Computed values

crystal & theory & remark & valence band step from the substrate to the film [eV] & conduction band step from the substrate to the film [eV] \\
\hline
P-4m2 InGaSb2(100) [zincblende (110)] on F-43m AgI(110) & r2SCAN+rVV10 with dielectric-dependent hybrid r2SCAN band edges & not checked against measurements & 1.60 & -1.32 \\
R-3m NaLuS2(0001) on Pnnm InS(010) & r2SCAN+rVV10 with HSE06 band edges & - & 1.58 & 2.94 \\